Computed values

PET-MAD-S 1.6 (machine-learned potential) run on AgZnIn (P3m1) finished: volume of the conventional unit cell (Z = 1) = 56.55 Å³, volume per atom = 18.85 Å³
DFT-r2SCAN run on monoclinic C3 Hf2 Ti2 (C2/m, monoclinic) finished: volume of the conventional unit cell = 182.3 Å³, number of formula units Z = 2
PET-OMat-S (machine-learned potential) run on Hf2CoN2 (I4/mmm) finished: volume of the conventional unit cell (10 atoms) = 117.0 Å³
DFT-r2SCAN run on hexagonal Ca1 Cu5 (P6/mmm, hexagonal) finished: volume of the conventional unit cell (Z = 1) = 88.94 Å³
DFT-PBEsol run on Sn3Ge2Si7 (Cm) finished: volume of the conventional unit cell = 564.4 Å³, number of atoms in the cell = 24, volume per atom = 23.52 Å³
MACE-MPA-0 (machine-learned potential) run on hexagonal Ag2 Au1 In1 (P6̄m2, hexagonal) finished: volume of the conventional unit cell = 78.24 Å³, number of formula units Z = 1
PET-OMat-S (machine-learned potential) run on tetragonal Cu1 Hf1 Zr1 (P4/mmm, tetragonal) finished: volume of the conventional unit cell (Z = 2) = 114.4 Å³
SevenNet-0 (machine-learned potential) run on cubic F6 Mo1 Na1 Tl2 (Fm3̄m, cubic) finished: volume of the conventional unit cell (40 atoms) = 691.0 Å³
MACE-MPA-0 (machine-learned potential) run on RbFeTe2 (C2/c) finished: volume of the conventional unit cell = 561.8 Å³, number of atoms in the cell = 16
BEEF-vdW run on orthorhombic Mn2 Nb1 Zr2 (Immm, orthorhombic) finished: volume of the conventional unit cell (10 atoms) = 174.4 Å³
PET-OMat-S+D3(BJ) (machine-learned potential) run on 3C-GaP finished: volume of the conventional unit cell (8 atoms) = 161.4 Å³
DFT-r2SCAN run on Lu4Cu3ZnSn4 (P63/mmc) finished: volume of the conventional unit cell = 1030 Å³, number of atoms in the cell = 48